HSE06 + SOC predicts that electron carriers in monoclinic CsNb(PO4)2 (space group C2/m) has a largest ratio of power factor to scattering time at 300 K of 10 ×10¹⁰ W/(m K² s), a largest ratio of power factor to scattering time at 600 K of 23 ×10¹⁰ W/(m K² s) and a largest ratio of power factor to scattering time at 900 K of 31 ×10¹⁰ W/(m K² s).
r²SCAN gives orthorhombic Y3GaO6 (space group Cmc21) an elastic constant C44 of 60.8 GPa, an elastic constant C55 of 54.0 GPa and an elastic constant C66 of 50.3 GPa.
r²SCAN predicts that monoclinic K3Sn(CO3)(PO4) (space group P21/m) has a C 2p electron count per atom (filled states) of 1.4, a barycentre of the filled part of the C 2p band referenced to the valence band edge E_v of -6.69 eV, a P 3p electron count per atom (filled states) of 1.1, a barycentre of the filled part of the P 3p band referenced to the valence band edge E_v of -5.43 eV, an O 2p electron count per atom (filled states) of 4.9 and a barycentre of the filled part of the O 2p band referenced to the valence band edge E_v of -3.51 eV.
r²SCAN predicts that triclinic K2SeSO5 (space group P1) has a lowest Γ-point phonon frequency excluding acoustic modes (imaginary reported as negative) of 58.29 cm^-1.
r²SCAN predicts that tetragonal VRu3 (space group I4/mmm) has a N(E) within ~0.2 eV of E_F of 1.053 states/eV per atom and a Fermi-surface average of v_F of 4.445 10⁵ m/s.
r²SCAN gives half-Heusler HfPdSn (space group F-43m) an ω_max of 206 cm^-1, a highest Γ-point LO phonon wavenumber of 206 cm^-1, a mean phonon frequency of 141 cm^-1, a T_D derived from the average phonon frequency of 270 K, a widest phononic band gap of 0 cm^-1 and a zero-point energy of 26.2 meV per atom.
HSE06 predicts that cubic InGa7As8 (space group F-43m) has a calculated band-gap energy (incl. SOC) of 0.93 eV.
r2SCAN+rVV10 and r2SCAN gives GeSe2 (space group Ibam) a Fröhlich polaron constant α of conduction electrons of 0.492, a binding energy of the electron polaron of 16 meV, an e⁻ polaron eff. mass of 0.51 m0 and an average LO phonon energy of 32 meV.